DFT results

SrPdAuSi2 (I-4m2); DFT (PBEsol); lowest optical phonon at the zone centre (negative if imaginary): 69.19 cm⁻¹
LaRhSiN (P4/nmm); DFT (PBEsol); lowest optical phonon at the zone centre (negative if imaginary): 100.2 cm⁻¹
Cu3SbS4 (P-43m), +2.4% uniaxial strain along [111], other dimensions held; DFT (PBEsol); lowest optical phonon at the zone centre (negative if imaginary): 73.96 cm⁻¹
CdSnAsSb (R3m); BLYP; lowest optical phonon at the zone centre (negative if imaginary): 40.41 cm⁻¹
MgCd<sub>2</sub>Sn (P4/mmm), at the lattice parameters of MgAg<sub>2</sub>Sn; hybrid DFT (HSE06); lowest optical phonon at the zone centre (negative if imaginary): 81.21 cm⁻¹
Ac4N2O3 (C2/m); DFT (r2SCAN); lowest optical phonon at the zone centre (negative if imaginary): 50.22 cm⁻¹; mean electronic relative permittivity: 5.115; long-wavelength refractive index (mean over directions): 2.262
NiPd<sub>5</sub>GeSi<sub>2</sub> (Amm2); DFT (PBEsol); lowest optical phonon at the zone centre (negative if imaginary): 58.19 cm⁻¹; electron-phonon coupling constant λ: 0.282; electrons' mean free path at 300 K: 10.27 nm
CsSiSe<sub>3</sub> (P-1); DFT (r2SCAN); lowest optical phonon at the zone centre (negative if imaginary): 33.60 cm⁻¹
In<sub>2</sub>PbGeTe<sub>2</sub> (Cm), biaxially strained by +1% in the (001) plane; rVV10; lowest optical phonon at the zone centre (negative if imaginary): 24.78 cm⁻¹
GaGeSbSe<sub>4</sub> (R3m); rVV10; lowest optical phonon at the zone centre (negative if imaginary): 31.08 cm⁻¹
Li<sub>2</sub>TiF<sub>6</sub> (P-31m); DFT (r2SCAN); lowest optical phonon at the zone centre (negative if imaginary): 182.0 cm⁻¹
YNb<sub>3</sub>Al<sub>8</sub> (R3m); DFT (PBEsol); lowest optical phonon at the zone centre (negative if imaginary): 114.3 cm⁻¹; resistivity from phonons at 300 K (in the basal plane): 62.58 μΩ cm; resistivity from phonons at 300 K (along c): 80.20 μΩ cm; electron-phonon coupling constant λ: 0.519; electrons' mean free path at 300 K: 3.990 nm
monoclinic As<sub>2</sub>Se<sub>3</sub> (P2<sub>1</sub>/c); rVV10; lowest optical phonon at the zone centre (negative if imaginary): 15.35 cm⁻¹
Mg<sub>6</sub>ZrO<sub>8</sub> (Fm-3m); DFT (PBEsol); lowest optical phonon at the zone centre (negative if imaginary): 158.8 cm⁻¹; mean electronic relative permittivity: 3.395; long-wavelength refractive index (mean over directions): 1.843; birefringence (extraordinary less ordinary index): 0.000
ScAlWO6 (P-31c); DFT (r2SCAN); lowest optical phonon at the zone centre (negative if imaginary): 110.3 cm⁻¹; mean electronic relative permittivity: 4.717; long-wavelength refractive index (mean over directions): 2.172; birefringence (extraordinary less ordinary index): -0.090
Cd<sub>2</sub>GeSe<sub>4</sub> (I-42m); DFT (r2SCAN); lowest optical phonon at the zone centre (negative if imaginary): 51.52 cm⁻¹; mean electronic relative permittivity: 6.142; long-wavelength refractive index (mean over directions): 2.478
BaPt<sub>4</sub>Cd (F-43m), biaxially strained by -1% in the (001) plane; PET-MAD-S 1.6 (machine-learned potential); lowest optical phonon at the zone centre (negative if imaginary): 61.16 cm⁻¹
Zr<sub>4</sub>NiCu<sub>3</sub> (P4/mmm); PET-OMat-S (machine-learned potential); lowest optical phonon at the zone centre (negative if imaginary): 48.31 cm⁻¹
B2NP (P3m1); DFT (LDA); lowest optical phonon at the zone centre (negative if imaginary): 271.5 cm⁻¹
NaAgCdGeSe<sub>4</sub> (I-4), -0.5% axial strain in the [100] direction; DFT (r2SCAN); lowest optical phonon at the zone centre (negative if imaginary): 28.05 cm⁻¹
CsLuO2 (R-3m); DFT (PBEsol); lowest optical phonon at the zone centre (negative if imaginary): 49.41 cm⁻¹
Mg<sub>5</sub>S<sub>4</sub>Te (I-4m2); r2SCAN+D3(BJ)-ATM; lowest optical phonon at the zone centre (negative if imaginary): 53.29 cm⁻¹; mean electronic relative permittivity: 4.089; long-wavelength refractive index (mean over directions): 2.022; birefringence (extraordinary less ordinary index): -0.004
Li<sub>3</sub>MoO<sub>3</sub>F<sub>3</sub> (R3), under 3 GPa pressure; DFT (r2SCAN); lowest optical phonon at the zone centre (negative if imaginary): 175.2 cm⁻¹; mean electronic relative permittivity: 2.908; long-wavelength refractive index (mean over directions): 1.705; birefringence (extraordinary less ordinary index): -0.140
Pb<sub>2</sub>SeTe (P4/nmm), biaxially strained by +0.8% in the (001) plane; hybrid DFT (HSE06); lowest optical phonon at the zone centre (negative if imaginary): -50.54 cm⁻¹
Cd2Cu (I4/mmm); DFT (PBEsol); lowest optical phonon at the zone centre (negative if imaginary): 84.66 cm⁻¹
Mg<sub>2</sub>Fe<sub>3</sub>Al (R-3m); PET-OMat-S (machine-learned potential); lowest optical phonon at the zone centre (negative if imaginary): 124.4 cm⁻¹
InAl<sub>5</sub>P<sub>3</sub>Bi<sub>3</sub> (P3m1); DFT (r2SCAN); lowest optical phonon at the zone centre (negative if imaginary): 20.04 cm⁻¹
N2S3O (Cc), at 4 GPa; MACE-MPA-0+D3(BJ) (machine-learned potential) (remark: doubtful: it relaxed to a cell whose proportions differ from the given one's by over 8%); lowest optical phonon at the zone centre (negative if imaginary): 15.93 cm⁻¹
Cs<sub>2</sub>K<sub>2</sub>OsO<sub>4</sub> (C2/m); DFT (PBEsol); lowest optical phonon at the zone centre (negative if imaginary): 65.16 cm⁻¹
NiSi<sub>2</sub> (Fm-3m); DFT (LDA); lowest optical phonon at the zone centre (negative if imaginary): 314.1 cm⁻¹
Ba<sub>2</sub>AuIn<sub>3</sub> (Cm), biaxially strained by +3% in the (001) plane; CHGNet 0.3.0 (machine-learned potential); lowest optical phonon at the zone centre (negative if imaginary): 24.12 cm⁻¹
Ca<sub>2</sub>ZnAl<sub>6</sub> (C2/m); PET-MAD-S 1.6 (machine-learned potential); lowest optical phonon at the zone centre (negative if imaginary): 101.5 cm⁻¹